Calculated properties

Y$_{3}$Ru$_{3}$Ge$_{2}$Si in P$\bar{6}$2m, #189 was studied in r2SCAN meta-GGA, where its volume-specific absorption cross-section σ$_{abs}$/V of a small sphere in H₂O (400–700 nm) equals 16 μm²/μm³ and its volume-specific absorption cross-section σ$_{abs}$/V of a small sphere in H₂O (700–1350 nm) equals 3.0 μm²/μm³.
Hf3TaAl8 in R3m was studied in r2SCAN meta-GGA, where its volume-specific absorption cross-section σ$_{abs}$/V of a small sphere in H₂O (400–700 nm) equals 11 μm²/μm³ and its volume-specific absorption cross-section σ$_{abs}$/V of a small sphere in H₂O (700–1350 nm) equals 4.3 μm²/μm³.
Within r2SCAN meta-GGA, Y$_{5}$PdS$_{4}$ in C2/m, #12 is found to have a volume-specific absorption cross-section σ$_{abs}$/V of a small sphere in H₂O (400–700 nm) of 37 μm²/μm³ and a volume-specific absorption cross-section σ$_{abs}$/V of a small sphere in H₂O (700–1350 nm) of 7.7 μm²/μm³.
LiMn$_{3}$Se$_{2}$S$_{4}$ in P$\bar{3}$m1, #164 was studied in r2SCAN+rVV10, where its volume-specific absorption cross-section σ$_{abs}$/V of a small sphere in H₂O (400–700 nm) equals 17 μm²/μm³ and its volume-specific absorption cross-section σ$_{abs}$/V of a small sphere in H₂O (700–1350 nm) equals 8.3 μm²/μm³.
IrCuGa$_{2}$ in Cmme, #67 was studied in r2SCAN meta-GGA, where its volume-specific absorption cross-section σ$_{abs}$/V of a small sphere in H₂O (400–700 nm) equals 8.7 μm²/μm³ and its volume-specific absorption cross-section σ$_{abs}$/V of a small sphere in H₂O (700–1350 nm) equals 2.0 μm²/μm³.
Within r2SCAN meta-GGA, AuBiAs2 in C2/m is found to have a volume-specific absorption cross-section σ$_{abs}$/V of a small sphere in H₂O (400–700 nm) of 14 μm²/μm³ and a volume-specific absorption cross-section σ$_{abs}$/V of a small sphere in H₂O (700–1350 nm) of 5.8 μm²/μm³.
Within r2SCAN meta-GGA, Ni$_{4}$Cu in Immm, #71 is found to have a volume-specific absorption cross-section σ$_{abs}$/V of a small sphere in H₂O (400–700 nm) of 16 μm²/μm³ and a volume-specific absorption cross-section σ$_{abs}$/V of a small sphere in H₂O (700–1350 nm) of 3.4 μm²/μm³.
Fe$_{5}$Co$_{3}$ in P4/mmm, #123 was studied in r2SCAN meta-GGA, where its volume-specific absorption cross-section σ$_{abs}$/V of a small sphere in H₂O (400–700 nm) equals 14 μm²/μm³ and its volume-specific absorption cross-section σ$_{abs}$/V of a small sphere in H₂O (700–1350 nm) equals 6.0 μm²/μm³.
Within r2SCAN meta-GGA, Zr$_{2}$BiSb$_{2}$ in P4/mbm, #127 is found to have a volume-specific absorption cross-section σ$_{abs}$/V of a small sphere in H₂O (400–700 nm) of 12 μm²/μm³ and a volume-specific absorption cross-section σ$_{abs}$/V of a small sphere in H₂O (700–1350 nm) of 4.7 μm²/μm³.
Ca$_{3}$Pt$_{4}$As$_{4}$ in Pmmm, #47 was studied in r2SCAN meta-GGA, where its volume-specific absorption cross-section σ$_{abs}$/V of a small sphere in H₂O (400–700 nm) equals 18 μm²/μm³ and its volume-specific absorption cross-section σ$_{abs}$/V of a small sphere in H₂O (700–1350 nm) equals 7.2 μm²/μm³.
Within r2SCAN+rVV10, MgBi2 in I4/mmm is found to have a volume-specific absorption cross-section σ$_{abs}$/V of a small sphere in H₂O (400–700 nm) of 21 μm²/μm³ and a volume-specific absorption cross-section σ$_{abs}$/V of a small sphere in H₂O (700–1350 nm) of 2.6 μm²/μm³.
Sr$_{2}$Pd$_{4}$Zn$_{3}$Sn in P$\bar{4}$m2, #115 was studied in r2SCAN meta-GGA, where its volume-specific absorption cross-section σ$_{abs}$/V of a small sphere in H₂O (400–700 nm) equals 30 μm²/μm³ and its volume-specific absorption cross-section σ$_{abs}$/V of a small sphere in H₂O (700–1350 nm) equals 4.5 μm²/μm³.
CaIr$_{6}$Ge$_{3}$Si in P$\bar{6}$m2, #187 was studied in r2SCAN meta-GGA, where its volume-specific absorption cross-section σ$_{abs}$/V of a small sphere in H₂O (400–700 nm) equals 13 μm²/μm³ and its volume-specific absorption cross-section σ$_{abs}$/V of a small sphere in H₂O (700–1350 nm) equals 4.7 μm²/μm³.
Within r2SCAN meta-GGA, AgZn$_{3}$Ga$_{4}$ in C2/m, #12 is found to have a volume-specific absorption cross-section σ$_{abs}$/V of a small sphere in H₂O (400–700 nm) of 4.2 μm²/μm³ and a volume-specific absorption cross-section σ$_{abs}$/V of a small sphere in H₂O (700–1350 nm) of 1.4 μm²/μm³.
Sc$_{2}$Rh$_{5}$GaB$_{2}$ in P4/mbm, #127 was studied in r2SCAN meta-GGA, where its volume-specific absorption cross-section σ$_{abs}$/V of a small sphere in H₂O (400–700 nm) equals 13 μm²/μm³ and its volume-specific absorption cross-section σ$_{abs}$/V of a small sphere in H₂O (700–1350 nm) equals 5.1 μm²/μm³.
Within r2SCAN meta-GGA, Ti4CP2 in Pbam is found to have a volume-specific absorption cross-section σ$_{abs}$/V of a small sphere in H₂O (400–700 nm) of 15 μm²/μm³ and a volume-specific absorption cross-section σ$_{abs}$/V of a small sphere in H₂O (700–1350 nm) of 6.6 μm²/μm³.
ScAg$_{2}$Zn$_{2}$ in Cm, #8 was studied in r2SCAN meta-GGA, where its volume-specific absorption cross-section σ$_{abs}$/V of a small sphere in H₂O (400–700 nm) equals 17 μm²/μm³ and its volume-specific absorption cross-section σ$_{abs}$/V of a small sphere in H₂O (700–1350 nm) equals 4.5 μm²/μm³.
Sc$_{2}$Ni$_{4}$Ga$_{3}$ in Cmce, #64 was studied in r2SCAN meta-GGA, where its volume-specific absorption cross-section σ$_{abs}$/V of a small sphere in H₂O (400–700 nm) equals 19 μm²/μm³ and its volume-specific absorption cross-section σ$_{abs}$/V of a small sphere in H₂O (700–1350 nm) equals 5.3 μm²/μm³.
Mg2Pd2AgZn5 in P4/mbm was studied in r2SCAN meta-GGA, where its volume-specific absorption cross-section σ$_{abs}$/V of a small sphere in H₂O (400–700 nm) equals 19 μm²/μm³ and its volume-specific absorption cross-section σ$_{abs}$/V of a small sphere in H₂O (700–1350 nm) equals 2.1 μm²/μm³.
Ag$_{9}$In$_{2}$Ga in P4/mmm, #123 was studied in r2SCAN meta-GGA, where its volume-specific absorption cross-section σ$_{abs}$/V of a small sphere in H₂O (400–700 nm) equals 23 μm²/μm³ and its volume-specific absorption cross-section σ$_{abs}$/V of a small sphere in H₂O (700–1350 nm) equals 1.5 μm²/μm³.
Within r2SCAN meta-GGA, Sc$_{4}$Ni$_{3}$Si in Pmm2, #25 is found to have a volume-specific absorption cross-section σ$_{abs}$/V of a small sphere in H₂O (400–700 nm) of 18 μm²/μm³ and a volume-specific absorption cross-section σ$_{abs}$/V of a small sphere in H₂O (700–1350 nm) of 5.2 μm²/μm³.
HfCu$_{4}$In in F$\bar{4}$3m, #216 was studied in r2SCAN meta-GGA, where its volume-specific absorption cross-section σ$_{abs}$/V of a small sphere in H₂O (400–700 nm) equals 14 μm²/μm³ and its volume-specific absorption cross-section σ$_{abs}$/V of a small sphere in H₂O (700–1350 nm) equals 1.9 μm²/μm³.
Within r2SCAN meta-GGA, Hf$_{4}$SnAsN$_{2}$ in P$\bar{6}$m2, #187 is found to have a volume-specific absorption cross-section σ$_{abs}$/V of a small sphere in H₂O (400–700 nm) of 15 μm²/μm³ and a volume-specific absorption cross-section σ$_{abs}$/V of a small sphere in H₂O (700–1350 nm) of 5.4 μm²/μm³.
Sc$_{5}$SiS$_{5}$ in C2/m, #12 was studied in r2SCAN meta-GGA, where its volume-specific absorption cross-section σ$_{abs}$/V of a small sphere in H₂O (400–700 nm) equals 13 μm²/μm³ and its volume-specific absorption cross-section σ$_{abs}$/V of a small sphere in H₂O (700–1350 nm) equals 6.5 μm²/μm³.
Within r2SCAN meta-GGA, YMg6Zn6 in Immm is found to have a volume-specific absorption cross-section σ$_{abs}$/V of a small sphere in H₂O (400–700 nm) of 8.8 μm²/μm³ and a volume-specific absorption cross-section σ$_{abs}$/V of a small sphere in H₂O (700–1350 nm) of 2.8 μm²/μm³.
Within r2SCAN meta-GGA, Ti$_{4}$Ga$_{2}$AlGe$_{5}$ in I$\bar{4}$m2, #119 is found to have a volume-specific absorption cross-section σ$_{abs}$/V of a small sphere in H₂O (400–700 nm) of 10 μm²/μm³ and a volume-specific absorption cross-section σ$_{abs}$/V of a small sphere in H₂O (700–1350 nm) of 4.7 μm²/μm³.
Within r2SCAN meta-GGA, MgCo4Ga11 in P2/m is found to have a volume-specific absorption cross-section σ$_{abs}$/V of a small sphere in H₂O (400–700 nm) of 7.7 μm²/μm³ and a volume-specific absorption cross-section σ$_{abs}$/V of a small sphere in H₂O (700–1350 nm) of 3.7 μm²/μm³.
Within r2SCAN meta-GGA, V$_{2}$Rh$_{3}$Ir$_{3}$ in Pmmm, #47 is found to have a volume-specific absorption cross-section σ$_{abs}$/V of a small sphere in H₂O (400–700 nm) of 5.5 μm²/μm³ and a volume-specific absorption cross-section σ$_{abs}$/V of a small sphere in H₂O (700–1350 nm) of 2.0 μm²/μm³.
Sc4Ge2O in I4/mmm was studied in r2SCAN meta-GGA, where its volume-specific absorption cross-section σ$_{abs}$/V of a small sphere in H₂O (400–700 nm) equals 16 μm²/μm³ and its volume-specific absorption cross-section σ$_{abs}$/V of a small sphere in H₂O (700–1350 nm) equals 6.9 μm²/μm³.
Within r2SCAN meta-GGA, Ta$_{2}$RuSi$_{2}$ in P4/mbm, #127 is found to have a volume-specific absorption cross-section σ$_{abs}$/V of a small sphere in H₂O (400–700 nm) of 7.6 μm²/μm³ and a volume-specific absorption cross-section σ$_{abs}$/V of a small sphere in H₂O (700–1350 nm) of 3.3 μm²/μm³.
cubic RuNiSr₂O₆ in Fm3̄m, No. 225 was studied in r2SCAN+U, where its volume-specific absorption cross-section σ$_{abs}$/V of a small sphere in H₂O (400–700 nm) equals 19 μm²/μm³ and its volume-specific absorption cross-section σ$_{abs}$/V of a small sphere in H₂O (700–1350 nm) equals 1.6 μm²/μm³.
Within r2SCAN meta-GGA, MgAg$_{6}$Al$_{6}$ in P6/mmm, #191 is found to have a volume-specific absorption cross-section σ$_{abs}$/V of a small sphere in H₂O (400–700 nm) of 9.4 μm²/μm³ and a volume-specific absorption cross-section σ$_{abs}$/V of a small sphere in H₂O (700–1350 nm) of 3.3 μm²/μm³.